ordered Mg0.4Cd0.6S0.2Te0.8(010) (Cm), 4.5 Å thick film | PET-OMAD-S (machine-learned potential) | specific surface energy 0.28 J/m2